## TlFeO3 (space group P63/mmc, #194)
r2SCAN+rVV10, by a search for non-collinear orders results
total magnetization from a noncollinear calculation: 0.00 μB per formula unit